DFT-r2SCAN run on monoclinic Sc₆BS₅ (space group C2/m) finished: energy above the convex hull = 0.0 meV/atom, E_coh per atom = 5.69 eV/atom, N(E_F) = 0.38 per eV per atom, unrenormalized Sommerfeld coefficient γ_0 = 10.8 mJ/(mol K²), volumetric mass density = 3.51 g/cm³
DFT-r2SCAN run on trigonal KHgZnF₆ (space group P3̄1c) finished: energy above the convex hull = 75 meV/atom, E_coh per atom = 2.98 eV/atom, N(E_F) = 0.49 per eV per atom, unrenormalized Sommerfeld coefficient γ_0 = 10.44 mJ/(mol K²), volumetric mass density = 4.58 g/cm³, spin-orbit-corrected formation energy per atom = -2.083 eV/atom
DFT-r2SCAN run on cubic MnCoIrSn (space group F4̄3m) finished: energy above the convex hull = 6 meV/atom, E_coh per atom = 4.87 eV/atom, N(E_F) = 0.29 per eV per atom, unrenormalized Sommerfeld coefficient γ_0 = 2.76 mJ/(mol K²), volumetric mass density = 12.05 g/cm³, spin-orbit-corrected formation energy per atom = -0.269 eV/atom
DFT-r2SCAN run on Ca2GaGe3 (space group Cm) finished: energy above the convex hull = 140 meV/atom, E_coh per atom = 3.56 eV/atom, N(E_F) = 0.34 per eV per atom, unrenormalized Sommerfeld coefficient γ_0 = 4.74 mJ/(mol K²), volumetric mass density = 4.68 g/cm³